CdHg3Te4 (space group Amm2) by vdW-DF => enthalpy of formation -0.24 eV atom⁻¹
CsYTe3O8 (space group R-3) by DFT-r2SCAN => enthalpy of formation -1.84 eV atom⁻¹
HfTaV$_{2}$Ge$_{2}$ (space group Cmcm, orthorhombic) by BEEF-vdW (remark: doubtful: it includes the strain energy of another functional's geometry) => enthalpy of formation -0.46 eV atom⁻¹
TiRh$_{5}$Ga$_{4}$ (space group P4/mmm, tetragonal) by r2SCAN+D3(BJ)-ATM => enthalpy of formation -0.78 eV atom⁻¹
MoPt$_{2}$Se$_{4}$Te$_{2}$ (space group Cm, monoclinic) by BEEF-vdW (remark: doubtful: it includes the strain energy of another functional's geometry) => enthalpy of formation -0.24 eV atom⁻¹
TiPtNiZn (space group I-4m2) by SevenNet-0 (machine-learned potential) (remark: doubtful: it relaxed to a cell whose proportions differ from the given one's by over 8%) => enthalpy of formation -0.64 eV atom⁻¹
monoclinic InGaO$_{3}$ by DFT-r2SCAN => enthalpy of formation -1.96 eV atom⁻¹
TiPt2In (space group P4/mmm) by DFT-HSE06 => enthalpy of formation -0.83 eV atom⁻¹
Y$_{3}$AlN$_{4}$ (space group Pca2$_{1}$, orthorhombic) by DFT-r2SCAN => enthalpy of formation -1.79 eV atom⁻¹
ZrMo$_{2}$O$_{8}$ (space group P$\bar{3}$1c, trigonal) by r2SCAN+rVV10 => enthalpy of formation -2.54 eV atom⁻¹
PbHgSe2 (space group Pmc21) by DFT (LDA) (remark: doubtful: it includes the strain energy of another functional's geometry) => enthalpy of formation -0.21 eV atom⁻¹
WSi (space group P2$_{1}$3, cubic) by DFT-r2SCAN => enthalpy of formation -0.16 eV atom⁻¹
CaPd2As2P2 (space group Immm) by BEEF-vdW => enthalpy of formation -0.38 eV atom⁻¹
SbOCl (space group P4/nmm, tetragonal) by SCAN+rVV10 => enthalpy of formation -1.31 eV atom⁻¹; vs experiment: SbOCl (monoclinic, P21/c): formation enthalpy = -380 kJ/mol (298 K)
rock-salt CrN (space group Fm-3m) by OFR2 => enthalpy of formation -0.76 eV atom⁻¹; vs experiment: formation enthalpy = -123 kJ/mol (298 K)
Zn$_{3}$Al$_{7}$ (space group C2/m, monoclinic) by DFT-r2SCAN => enthalpy of formation 0.04 eV atom⁻¹
Pd$_{2}$Ga$_{2}$Ge (space group P$\bar{3}$m1, trigonal) by DFT-PBEsol => enthalpy of formation -0.44 eV atom⁻¹
FeIn$_{2}$Se$_{4}$ (space group I$\bar{4}$2m, tetragonal) by r2SCAN+rVV10 => enthalpy of formation -0.58 eV atom⁻¹
SrMnAl11 (space group C2/m) by DFT-r2SCAN => enthalpy of formation -0.13 eV atom⁻¹
Pd$_{13}$Te$_{3}$ (space group Fd$\bar{3}$m, cubic) by vdW-DF2 (remark: doubtful: it includes the strain energy of another functional's geometry) => enthalpy of formation 0.03 eV atom⁻¹
NiNb$_{4}$ (space group C2/m, monoclinic) by MACE-MPA-0 (machine-learned potential) => enthalpy of formation 0.02 eV atom⁻¹
Sr$_{2}$YSbO$_{6}$ (space group Fm$\bar{3}$m, cubic) by DFT-r2SCAN => enthalpy of formation -2.90 eV atom⁻¹
V$_{4}$AlC$_{3}$ MAX phase by DFT-r2SCAN => enthalpy of formation -0.61 eV atom⁻¹
Cs$_{2}$PbMgI$_{6}$ (space group Fm$\bar{3}$m, cubic) by r2SCAN+rVV10 => enthalpy of formation -1.29 eV atom⁻¹